Sr2Pb2CuFeO6 (space group No. 30) | r2SCAN+U | calculated band gap of the nonpolar reference structure 1.52 eV
Y3CuSiS7 (space group No. 173), Y_Cu center, in the growth limit that most favours this defect | r2SCAN with HSE06 band edges (remark: further charges may be stable) | defect formation energy ΔH_D,q (q = +2, E_F = E_V) -0.82 eV
CaScF5 (space group No. 71) | r²SCAN | E_hull 56 meV/atom | cohesive energy 5.70 eV atom⁻¹ | density 2.68 g/cc
RbPaSeS2 (space group No. 123) | r2SCAN + SOC | valence-band spin splitting Δ_v 0.00 meV | spin-splitting coefficient α_VB 0.00 eV Å | conduction band spin-splitting energy 0.00 meV | spin-splitting coefficient α for conduction electrons 0.00 eV Å
La2Ni3PdSn4 (space group No. 115) | r²SCAN | spectral width of the hyperbolic regime 0.00 eV | avg. Im ε_inter for λ from 800 to 2500 nm 26
Zr3O3N2 (space group Cm) | r²SCAN | highest polar LO phonon frequency 796 cm⁻¹
RbBe2P3O10 (space group No. 15), Cu_Be center | r2SCAN with HSE06 band edges | N_unpaired (q = +1) 2 | N_unpaired (q = 0) 1 | N_unpaired (q = -1) 0.00
RhGa2 (space group No. 140) | HSE (remark: doubtful) | bulk modulus B_0 136 GPa
UMn4Al8 (space group No. 139) | r²SCAN | volume-normalised absorption cross-section of a small spherical particle in water over 400–700 nm 15 μm²/μm³ | volume-normalised absorption cross-section of a small spherical particle in water over 700–1350 nm 5.2 μm²/μm³
NaMnAsO4 (space group No. 62) | r2SCAN+U | electric field gradient (EFG) V_zz at sodium nuclei 1.18 ×10²¹ V/m² | η of the EFG at Na 0.36 | Na quadrupolar coupling constant C_Q (absolute value) 2.97 MHz | highest zero-field quadrupole resonance frequency of the Na nuclei 1.52 MHz | electric field gradient (EFG) V_zz at manganese nuclei 4.12 ×10²¹ V/m² | η of the EFG at Mn 0.21
TiIrGe (space group No. 187) | LDA+SOC (remark: doubtful: it includes the strain energy of another functional's geometry) | total energy with respect to the Pnma structure -3.88 meV/atom
Cu2HgSnTe2S2 (space group No. 5) | r2SCAN+rVV10 | S 3p PDOS at E_F (states/eV/S atom) 0.004
YNiC2 (space group Amm2) | r²SCAN | electron-phonon interaction constant λ_el-ph 0.52 | percentage of the electron-phonon coupling constant λ from the three lowest branches 47 % | critical temperature for superconductivity 2.1 K | superconducting Tc from anisotropic theory 2.1 K | critical temperature T_c estimated with McMillan's equation 2.6 K | T_c^AD 2.7 K
Cu2PtSi (space group No. 71) | r²SCAN | elastic constant C44 60.7 GPa | elastic constant C55 65.2 GPa | elastic constant C66 105 GPa
HfTiPdCu(110) surface (space group No. 99), d_slab = 4.5 Å | HSE | E_vac − E_F 3.91 eV
RbAu4Ga4 (space group No. 87) | r²SCAN | avg. Im ε_inter for λ from 800 to 2500 nm 25
orthorhombic CaZrO3 (space group Pnma), self-trapped electron | r²SCAN | polaron stabilization energy 0.05 eV | level depth from the CBM (E_CBM − E) 0.74 eV | lattice distortion energy 0.69 eV
Pt2Ni4Al5Ga (space group No. 107), distant dopant pair | HISS | electronic density of states near the Fermi level (within about 0.4 eV) 0.283 states/eV per atom
kyanite-type Al2GeO5, Ga_Ge center, 2i Wyckoff site with reduced coordinates (0.21, 0.7, 0.07) | r2SCAN with HSE06 band edges (remark: further charges may be stable) | (-/0) acceptor level above the valence band 1.83 eV | (-/0) acceptor level below the conduction band 4.20 eV
HgCdO2 (space group R-3m) | AFQMC on cohesion (with the RPA's size correction) | AFQMC atomization energy per atom 2.64 eV atom⁻¹ | fraction of the cohesive energy due to electron correlation 66 %
Fe2MnPd (space group Fm-3m) | rVV10 | enthalpy of formation 0.23 eV atom⁻¹
LaCuSnS3 (space group No. 62) | r²SCAN | ∂E_g/∂p -0.5 meV/GPa | calculated dE_g/d ln V 0.03 eV | calculated direct-gap volume deformation potential a_V 0.03 eV | K 55.4 GPa
Tl2B2Se7 (space group No. 15) | r2SCAN+rVV10 | minimum boron–selenium bond distance d_min 2.04 Å | minimum thallium–selenium bond distance d_min 3.25 Å
Li2MnCl4 (space group No. 65) | GGA-PBEsol | bulk modulus B_0 26 GPa
Be13Si3B6C2 (space group No. 1) | r²SCAN | density 2.47 g/cc | decomposition energy ΔE_d (compound minus competing phases) 62 meV/atom | cohesive energy 4.88 eV atom⁻¹
WMnRh2 (space group No. 123) | r²SCAN | avg. Im ε_inter for λ from 800 to 2500 nm 36
C13H12Cl3N3Zn (space group P-1) | r2SCAN+rVV10 shifted to the HSE06 gap | calculated E_onset − E_g 0.01 eV | direct absorption onset at α = 10 μm⁻¹ 2.61 eV | direct absorption coefficient at 589 nm 0.00 per μm | theoretical maximum power conversion efficiency of a 0.5 μm thick solar cell from direct absorption 12.9 %
amorphous C76H13Si11 at 2.675 g/cm³ | r2SCAN+rVV10 (remark: a learned potential made the glass) | harmonic specific heat at 100 K 0.132 J g⁻¹ K⁻¹ | harmonic specific heat at 150 K 0.280 J g⁻¹ K⁻¹ | harmonic specific heat at 200 K 0.442 J g⁻¹ K⁻¹ | harmonic specific heat at 250 K 0.603 J g⁻¹ K⁻¹ | harmonic specific heat at 300 K 0.755 J g⁻¹ K⁻¹ | harmonic specific heat at 400 K 1.02 J g⁻¹ K⁻¹
Al4Sb3As (space group No. 215) | r2SCAN+rVV10 | frequency of the highest phonon mode 360 cm⁻¹ | arithmetic mean of the phonon frequencies 208 cm⁻¹ | first-moment Debye temperature 400 K | max. phononic bandgap width 125 cm⁻¹ | energy of zero-point lattice vibrations 38.7 meV/atom | heat capacity per unit mass at constant volume and 298 K 0.328 J g⁻¹ K⁻¹
CaCd2O3 (space group No. 71) | r²SCAN | calculated energy band gap 1.27 eV
α-HgS, V_Hg center, in the growth limit that most favours this defect | r2SCAN+rVV10 with HSE06 band edges | defect formation energy ΔH_D,q (q = +2, E_F = E_V) 0.07 eV | defect formation energy ΔH_D,q (q = +1, E_F = E_V) 1.34 eV | defect formation energy ΔH_D,q (q = 0, E_F = E_V) 1.77 eV | defect formation energy ΔH_D,q (q = -2, E_F = E_V) 3.60 eV
KY2CuS4 (space group No. 63) | r²SCAN | E_hull 0.0 meV/atom | cohesive energy 5.03 eV atom⁻¹ | density 3.73 g/cc